Simulation summary

r2SCAN predicts that the ScNi2Ga/AlN (000-1) metal-semiconductor junction has an interfacial energy of 0.79 J m⁻².

r2SCAN predicts that YPd3 on GaN(0001) has an interfacial energy of 1.15 J m⁻².